BeHg3S2Te2 (space group R3m) / PET-OMat-S (machine-learned potential) / volume of the conventional unit cell (hexagonal axes) 675.0 Å³ / number of formula units Z 3
Ni2ZrO5 (space group R-3m) / r²SCAN+U / volume of the conventional unit cell (hexagonal axes, Z = 3) 286.1 Å³ / volume per atom 11.92 Å³
Sr2HgO2Cl2 (space group C2/m) / LDA / volume of the conventional unit cell 286.2 Å³ / number of atoms in the cell 14
ZrNi2 (space group Fd-3m) / EAM (force field) / volume of the conventional unit cell 321.8 Å³ / number of formula units Z 8
Ce4B3C5 (space group Pmm2) / SevenNet-0 (machine-learned potential) / volume of the conventional unit cell (12 atoms) 157.4 Å³
Li6CoCl8 (space group Fm-3m) / PBEsol / volume of the conventional unit cell (Z = 4) 1041 Å³
Rb3SiF7 (space group P4/mbm) / PBE0 / volume of the conventional unit cell 376.6 Å³ / number of atoms in the cell 22 / volume per atom 17.12 Å³
ZnO2 (space group Pa-3) / PET-OMat-S (machine-learned potential) / volume of the conventional unit cell 121.7 Å³ / number of formula units Z 4